- SnFe$_6$Ge (P4/mmm, #123): BEEF-vdW magnetic moment 13.89 μB per formula unit
- Mg2Si (Fm-3m): PBEsol magnetic moment 0.00 μB per formula unit